Simulation summary

Formula	Space group	Theory	Energy above hull [meV/atom]	Cohesive energy [eV/atom]	Density [g/cm³]
NaYSi2O6	P21/c	DFT-r2SCAN	5	6.32	3.30
Ba2PdH2S10O34	P-1	DFT-r2SCAN	0.0	4.32	3.05